Compound; Space group; Method; Remark; Result
triclinic Ga24AuB7N32; P1; hybrid DFT (HSE06); -; energy of formation -0.44 eV per atom
HfO2(111) (Fm-3m)/InSb(111)A (F-43m) interface; -; r²SCAN+rVV10; -; "work of separation 0.369 J/m²; shortest distance across 2.81 Å"
Heusler ScPd2Al; Fm-3m; DFT (r2SCAN); -; "mean Bader basin volume (Sc) 9.9 Å³; mean Bader basin volume (Pd) 22.0 Å³; mean Bader basin volume (Al) 10.0 Å³"
cubic RhGdTe; F-43m; DFT (r2SCAN); without scattering by spins; "lattice thermal conductivity along a at 300 K by the Boltzmann equation in r2SCAN 4.86 W/(m K); lattice thermal conductivity along b at 300 K by the Boltzmann equation in r2SCAN 4.86 W/(m K); lattice thermal conductivity along c at 300 K by the Boltzmann equation in r2SCAN 4.86 W/(m K); mean lattice thermal conductivity with one isotope of each element at 300 K by the Boltzmann equation in r2SCAN 4.95 W/(m K); lattice thermal conductivity in its best direction at 300 K by the Boltzmann equation in r2SCAN 4.86 W/(m K)"